ZrN (zirconium mononitride) [P63/mmc]; r²SCAN+rVV10; spectral width of the transparent region above the lowest plasmon frequency 0.00 eV; bandwidth of hyperbolic dispersion 0.00 eV; metric chroma (C*) 8; perceptual lightness L* 84; colour coordinate a* 2; CIE b* 8